Computed values

compound & space group & method & result \\
\hline
Al2MnGe & Cmcm, orthorhombic & GGA-PBEsol & largest Al–ligand distance in the first coordination shell 3.030 Å \\
AgK2Fr3Sb2 & R-3m, rhombohedral & r2SCAN+rVV10 & hole effective mass in the ab plane 1.8 m_0; effective hole mass along the crystallographic c axis 1.1 m_0 \\
IrAsP & P2_1/c, monoclinic & r²SCAN & E_form -0.64 eV per atom \\
Bi2PTe3I3 & P31m, trigonal & HSE & theoretical min. direct gap 1.53 eV \\
AgLi2SiO4 & Pc, monoclinic & HSE & theoretical VBM–CBM gap 1.40 eV \\
Ti4MoGe3 & I4/mcm & r²SCAN & first-neighbor distance r(Ge–Ge) 2.54 Å; first-neighbor distance r(Mo–Mo) 2.54 Å; first-neighbor distance r(Mo–Ge) 2.62 Å; first-neighbor distance r(Ti–Ge) 2.64 Å \\
Mn4Bi3LaO12 & Pm, monoclinic & r2SCAN+U shifted to the HSE06 gap & nb(589 nm) 2.78; principal index of refraction at λ = 589 nm with vibration direction 5° from c 2.81; n(589 nm) nearly ⊥ bc 3.00 \\
NpHgBi2O8 & Cmmm, orthorhombic & r²SCAN & D(EF) 0.14 per eV per atom \\